DFT results

Crystal	Space group	Method	Result
Ag2Al2TeS3	#5	DFT (r2SCAN)	phonon cutoff frequency 474 cm⁻¹; zone-center wavenumber νLO of the highest longitudinal mode 474 cm⁻¹; average phonon wavenumber 204 cm⁻¹; Debye temperature from the first moment of the phonon density of states 392 K; maximum phonon gap 48 cm⁻¹; ZPE 38.0 meV per atom
Y4P3Te	#194	DFT (r2SCAN)	ωp 2.75 eV; r.m.s. Fermi speed 6.19 ×10⁵ m/s; bulk resistivity × electron mean free path 41.0 ×10⁻¹⁶ Ω m²; lowest Drude plasma frequency 0.50 eV; plasma frequency along the direction where it is highest 3.36 eV; ρ0λ along the best axis 27.9 ×10⁻¹⁶ Ω m²